Task: estimate the r²SCAN result for RhPt$_{2}$Zn$_{3}$ intermetallic [P4/mmm].
Answer: phonon-limited basal-plane resistivity at 300 K 4.429 micro-ohm cm, c-axis resistivity due to electron-phonon scattering at 300 K 5.124 micro-ohm cm, EPC constant λ 0.121 and electronic mean free path at T = 300 K 41.42 nm

Task: estimate the PBEsol result for TiB (titanium boride) [I4$_{1}$/amd].
Answer: phonon-limited basal-plane resistivity at 300 K 16.14 micro-ohm cm, c-axis resistivity due to electron-phonon scattering at 300 K 41.78 micro-ohm cm, EPC constant λ 0.247 and electronic mean free path at T = 300 K 6.706 nm
Experimentally, TiB (Pnma) has a resistivity of 40 μΩ cm (293 K). Experimentally, TiB (rhombic, Pnma) has a resistivity of 40 μΩ cm.

Task: estimate the r²SCAN result for Lu$_{2}$InS (lutetium indium sulfide) [R-3m].
Answer: phonon-limited basal-plane resistivity at 300 K 31.97 micro-ohm cm, c-axis resistivity due to electron-phonon scattering at 300 K 38.84 micro-ohm cm, EPC constant λ 0.452 and electronic mean free path at T = 300 K 5.566 nm

Q: What does r²SCAN give for ordered Nb$_{0.2}$Ta$_{0.8}$ [I4/mmm] (on the lattice of NbW4)?
A: The phonon-limited basal-plane resistivity at 300 K is 11.95 micro-ohm cm, the c-axis resistivity due to electron-phonon scattering at 300 K is 13.98 micro-ohm cm, the EPC constant λ is 0.937 and the electronic mean free path at T = 300 K is 3.749 nm.

Task: estimate the PBEsol result for ZrCo$_{2}$Si$_{2}$ (zirconium cobalt silicide) [I4/mmm].
Answer: phonon-limited basal-plane resistivity at 300 K 17.43 micro-ohm cm, c-axis resistivity due to electron-phonon scattering at 300 K 7.334 micro-ohm cm, EPC constant λ 0.205 and electronic mean free path at T = 300 K 10.86 nm

Task: estimate the PBEsol result for HfV$_{5}$ intermetallic [P-3m1] (on the lattice of NbV5) (remark: doubtful).
Answer: phonon-limited basal-plane resistivity at 300 K 91.15 micro-ohm cm, c-axis resistivity due to electron-phonon scattering at 300 K 70.21 micro-ohm cm, EPC constant λ 1.768 and electronic mean free path at T = 300 K 0.907 nm

Task: estimate the PBEsol result for TaMo$_{2}$ intermetallic [P4/nmm].
Answer: phonon-limited basal-plane resistivity at 300 K 4.376 micro-ohm cm, c-axis resistivity due to electron-phonon scattering at 300 K 6.341 micro-ohm cm, EPC constant λ 0.212 and electronic mean free path at T = 300 K 21.14 nm

Q: What does r²SCAN give for VSn intermetallic [I4/mmm]?
A: The phonon-limited basal-plane resistivity at 300 K is 40.35 micro-ohm cm, the c-axis resistivity due to electron-phonon scattering at 300 K is 292.4 micro-ohm cm, the EPC constant λ is 0.567 and the electronic mean free path at T = 300 K is 2.826 nm.